KIn2As2 (space group R-3m)
functional: vdW-DF3-opt2
unit cell volume (hexagonal axes, Z = 3): 449.7 Å³

Sc3RhGa3Si2 (space group P-62m)
functional: DFT-PBEsol
unit cell volume: 147.9 Å³
number of formula units Z: 1
volume per atom: 16.43 Å³

AgCuBr6 (space group R-3)
functional: DFT-r2SCAN
unit cell volume (hexagonal axes): 647.1 Å³
number of formula units Z: 3
volume per atom: 26.96 Å³

Ba7Rh(BO3)6 (space group R-3)
functional: DFT-r2SCAN
unit cell volume (hexagonal axes): 1408 Å³
number of atoms in the cell: 96